{"formula": "orthorhombic HfSc2S5", "sg": "Cmcm, No. 63", "xc": "r²SCAN", "distance to the next valence band [eV]": 0.60}
{"formula": "monoclinic C5H7N3O3", "sg": "P21/c, No. 14", "xc": "r²SCAN+rVV10", "distance to the next valence band [eV]": 0.00}
{"formula": "Li2CeMgSe4", "sg": "P2/m", "xc": "r²SCAN", "distance to the next valence band [eV]": 0.12}
{"formula": "rhombohedral Ho3Li4SbSe8", "sg": "R-3m, No. 166", "xc": "r²SCAN", "distance to the next valence band [eV]": 0.92}
{"formula": "KNaNdNbO5", "sg": "P4/nmm", "xc": "r²SCAN", "distance to the next valence band [eV]": 0.39}
{"formula": "monoclinic InY2Rb3O6", "sg": "C2/m, No. 12", "xc": "r²SCAN", "distance to the next valence band [eV]": 0.02}
{"formula": "Fr3K2H5", "sg": "C2/m", "xc": "r²SCAN+rVV10", "distance to the next valence band [eV]": 0.51}
{"formula": "monoclinic NdRbSiSe4", "sg": "P21/m, No. 11", "xc": "r²SCAN+rVV10", "distance to the next valence band [eV]": 0.13}
{"formula": "orthorhombic C12H24Si3", "sg": "Fdd2, No. 43", "xc": "r²SCAN+rVV10", "distance to the next valence band [eV]": 0.00}
{"formula": "triclinic C19H15BrN2O", "sg": "P-1, No. 2", "xc": "r²SCAN+rVV10", "distance to the next valence band [eV]": 0.04}
{"formula": "rhombohedral PbK2GeCl6", "sg": "R3, No. 146", "xc": "r²SCAN+rVV10", "distance to the next valence band [eV]": 1.25}
{"formula": "AgInHfS3", "sg": "Cmcm", "xc": "r²SCAN", "distance to the next valence band [eV]": 0.69}
{"formula": "hexagonal Ga2BaO4", "sg": "P6322, No. 182", "xc": "r²SCAN", "distance to the next valence band [eV]": 0.00}
{"formula": "triclinic C18H26Cl2N2", "sg": "P-1, No. 2", "xc": "r²SCAN+rVV10", "distance to the next valence band [eV]": 0.04}
{"formula": "rhombohedral GaNaO2", "sg": "R-3m, No. 166", "xc": "r²SCAN", "distance to the next valence band [eV]": 0.07}
{"formula": "orthorhombic BaAgRb2Cl5", "sg": "Cmc21, No. 36", "xc": "r²SCAN+rVV10", "distance to the next valence band [eV]": 0.00}
{"formula": "orthorhombic HgAgSBr", "sg": "Pmma, No. 51", "xc": "r²SCAN+rVV10", "distance to the next valence band [eV]": 0.00}
{"formula": "Cs2SeCl2F4", "sg": "I4/mmm", "xc": "r²SCAN+rVV10", "distance to the next valence band [eV]": 1.21}
{"formula": "rhombohedral SnSrNa2S4", "sg": "R3c, No. 161", "xc": "r²SCAN", "distance to the next valence band [eV]": 0.00}
{"formula": "monoclinic Dy21Cs6S34Cl", "sg": "C2/m, No. 12", "xc": "r²SCAN+rVV10", "distance to the next valence band [eV]": 0.01}
{"formula": "trigonal ZnHg2Rb3F9", "sg": "P-3m1, No. 164", "xc": "r²SCAN", "distance to the next valence band [eV]": 0.00}
{"formula": "rhombohedral PbTl3Rb3O8", "sg": "R-3m, No. 166", "xc": "r²SCAN", "distance to the next valence band [eV]": 0.00}
{"formula": "monoclinic TaPb2TlO6", "sg": "C2/m, No. 12", "xc": "r²SCAN", "distance to the next valence band [eV]": 0.30}
{"formula": "Cs2SnICl3", "sg": "I4mm", "xc": "r²SCAN+rVV10", "distance to the next valence band [eV]": 1.94}
{"formula": "AgAuIn2S4", "sg": "I-42m", "xc": "r²SCAN+rVV10", "distance to the next valence band [eV]": 0.00}
{"formula": "tetragonal BiOS", "sg": "I4/mmm, No. 139", "xc": "r²SCAN+rVV10", "distance to the next valence band [eV]": 0.16}
{"formula": "monoclinic Bi4Mg2ThBa2", "sg": "C2/m, No. 12", "xc": "r²SCAN+rVV10", "distance to the next valence band [eV]": 0.41}
{"formula": "K2TlTaO4", "sg": "Fmm2", "xc": "r²SCAN", "distance to the next valence band [eV]": 0.78}
{"formula": "Sc2UO6", "sg": "P42/mnm", "xc": "r²SCAN", "distance to the next valence band [eV]": 0.12}
{"formula": "cubic RhYTe", "sg": "F-43m, No. 216", "xc": "r²SCAN", "distance to the next valence band [eV]": 0.00}
{"formula": "PdV2O6", "sg": "C2/m", "xc": "r²SCAN", "distance to the next valence band [eV]": 0.71}
{"formula": "tetragonal AlGaMgSe4", "sg": "I-4, No. 82", "xc": "r²SCAN+rVV10", "distance to the next valence band [eV]": 0.00}